Computed values

Calculations on P_S in zirconium disulfide (ZrS2) [P63mc] (site 2b at 1/3 2/3 0.38) with hybrid DFT (HSE06) (remark: further charges may be stable) yield a (+1/-1) thermodynamic transition level above the valence band edge of 0.63 eV and a (+1/-1) thermodynamic transition level below the conduction band edge of 1.15 eV. With r2SCAN+rVV10 with HSE06 band edges, we obtain for In_Cd in Cd3Se2S [Cc] (site 4a at 0.0 0.24 0.51) a (+1/0) thermodynamic transition level above the valence band edge of 1.67 eV and a (+1/0) thermodynamic transition level below the conduction band edge of 0.02 eV. With PBE0, we obtain for Al_Hf in ferroelectric orthorhombic hafnium oxide a (0/-1) thermodynamic transition level above the valence band edge of 1.40 eV. Calculations on Si_i in β-silicon nitride with r2SCAN with HSE06 band edges (remark: further charges may be stable) yield a (-1/-2) thermodynamic transition level above the valence band edge of 4.68 eV, a (-1/-2) thermodynamic transition level below the conduction band edge of 1.09 eV, a (-2/-3) thermodynamic transition level above the valence band edge of 5.36 eV, a (-2/-3) thermodynamic transition level below the conduction band edge of 0.41 eV, a (-3/-4) thermodynamic transition level above the valence band edge of 5.55 eV and a (-3/-4) thermodynamic transition level below the conduction band edge of 0.22 eV. With r2SCAN with HSE06 band edges, we obtain for interstitial H in YB3O6 [Ibam] (remark: further charges may be stable) a (+1/-1) thermodynamic transition level above the valence band edge of 3.52 eV and a (+1/-1) thermodynamic transition level below the conduction band edge of 3.41 eV. With DD-RSH-CAM, we obtain for Nb_Li in lithium orthoniobate (Li3NbO4) [P2/c] (site 2e at 0 0.09 0.25) a (+4/+3) thermodynamic transition level above the valence band edge of 4.14 eV, a (+4/+3) thermodynamic transition level below the conduction band edge of 2.90 eV, a (+3/+2) thermodynamic transition level above the valence band edge of 4.32 eV, a (+3/+2) thermodynamic transition level below the conduction band edge of 2.73 eV, a (+2/+1) thermodynamic transition level above the valence band edge of 4.64 eV and a (+2/+1) thermodynamic transition level below the conduction band edge of 2.40 eV. With hybrid DFT (HSE06), we obtain for Al on Ge's site in ZnAl2GeN4 [I-42m] (remark: further charges may be stable) a (+1/0) thermodynamic transition level above the valence band edge of 0.24 eV, a (+1/0) thermodynamic transition level below the conduction band edge of 3.99 eV, a (0/-1) thermodynamic transition level above the valence band edge of 0.60 eV and a (0/-1) thermodynamic transition level below the conduction band edge of 3.63 eV. With r2SCAN with HSE06 band edges, we obtain for H_i in calcite-type scandium borate [R-3c] a (+1/-1) thermodynamic transition level above the valence band edge of 4.25 eV and a (+1/-1) thermodynamic transition level below the conduction band edge of 2.04 eV. With hybrid DFT (HSE06), we obtain for Se vacancy in α-SnSe [Pnma] (remark: further charges may be stable) a (+2/0) thermodynamic transition level above the valence band edge of 0.68 eV and a (+2/0) thermodynamic transition level below the conduction band edge of 0.36 eV. With hybrid DFT (HSE06), we obtain for Al_Cu in CuAlSeS [I212121] (remark: further charges may be stable) a (+2/0) thermodynamic transition level above the valence band edge of 1.69 eV, a (+2/0) thermodynamic transition level below the conduction band edge of 0.94 eV, a (0/-2) thermodynamic transition level above the valence band edge of 2.58 eV and a (0/-2) thermodynamic transition level below the conduction band edge of 0.04 eV. With hybrid DFT (HSE06), we obtain for Gd_Mg in MgAl2TiO6 [R3] (remark: further charges may be stable; 4f levels left out) a (+1/0) thermodynamic transition level above the valence band edge of 4.28 eV and a (+1/0) thermodynamic transition level below the conduction band edge of 0.96 eV. With hybrid DFT (HSE06), we obtain for V vacancy in V2O3(SeO3)2 [P21/c] (site 4e at 0.39 0.13 0.63) a (+3/+2) thermodynamic transition level above the valence band edge of 0.27 eV, a (+3/+2) thermodynamic transition level below the conduction band edge of 3.03 eV, a (+2/+1) thermodynamic transition level above the valence band edge of 1.43 eV, a (+2/+1) thermodynamic transition level below the conduction band edge of 1.87 eV, a (+1/-1) thermodynamic transition level above the valence band edge of 1.96 eV and a (+1/-1) thermodynamic transition level below the conduction band edge of 1.34 eV. Calculations on V_Be in Ag2BeGeS4 [I-4] with hybrid DFT (HSE06) (remark: further charges may be stable) yield a (+2/0) thermodynamic transition level above the valence band edge of 0.31 eV, a (+2/0) thermodynamic transition level below the conduction band edge of 2.34 eV, a (0/-1) thermodynamic transition level above the valence band edge of 0.84 eV, a (0/-1) thermodynamic transition level below the conduction band edge of 1.82 eV, a (-1/-2) thermodynamic transition level above the valence band edge of 0.87 eV and a (-1/-2) thermodynamic transition level below the conduction band edge of 1.79 eV. Calculations on W on Hf's site in HfZrO4 [Pc] (an ordered alloy) with hybrid DFT (HSE06) (remark: some electrons of W_Hf(-3) may be the host's own; some electrons of W_Hf(-4) may be the host's own) yield a (-3/-4) thermodynamic transition level above the valence band edge of 5.36 eV and a (-3/-4) thermodynamic transition level below the conduction band edge of 0.22 eV. With r2SCAN with HSE06 band edges, we obtain for O vacancy in Bi2Mo3O12 [P21/c] (site 4e at 0.3 0.03 0.91) (remark: further charges may be stable) a (+2/+1) thermodynamic transition level above the valence band edge of 2.13 eV and a (+2/+1) thermodynamic transition level below the conduction band edge of 1.55 eV. Calculations on Te_Cd in ordered Hg0.5Cd0.5Te [P-4m2] with r2SCAN+rVV10 with HSE06 band edges (remark: further charges may be stable) yield a (+2/+1) thermodynamic transition level above the valence band edge of 0.13 eV, a (+2/+1) thermodynamic transition level below the conduction band edge of 0.59 eV, a (+1/0) thermodynamic transition level above the valence band edge of 0.30 eV and a (+1/0) thermodynamic transition level below the conduction band edge of 0.42 eV.